Calculated properties

compound & symmetry & method & result \\
\hline
InAlSiO$_{4}$ & P6$_{3}$, #173 & r2SCANh & cell volume V 696.8 Å³; number of atoms in the cell 42 \\
AuIn$_{2}$AsTe$_{2}$ & I$\bar{4}$m2, #119 & r2SCAN+D4 & cell volume V (12 atoms) 376.3 Å³ \\
ZnHfO$_{3}$ & R3c, #161 & DFT-r2SCAN & cell volume V (hexagonal axes, 30 atoms) 346.2 Å³; volume per atom 11.54 Å³ \\
BaCaLa$_{2}$O$_{5}$ & Immm, #71 & OFR2 & cell volume V 304.3 Å³; number of atoms in the cell 18; volume per atom 16.90 Å³ \\
Mg$_{3}$SnSSe$_{3}$ & Cm, #8 & DFT-HSE06 & cell volume V (Z = 2) 343.7 Å³; volume per atom 21.48 Å³ \\
GaSe & C2, #5 & vdW-DF-cx & cell volume V 783.4 Å³; number of formula units Z 16 \\
BaSnWO6 & P312 & CHGNet 0.3.0+D3(BJ) (machine-learned potential) & cell volume V 143.4 Å³; number of atoms in the cell 9; volume per atom 15.94 Å³ \\
NaTl$_{2}$AgI$_{4}$ & P2/m, #10 & r2SCAN+rVV10 & cell volume V (Z = 1) 283.8 Å³ \\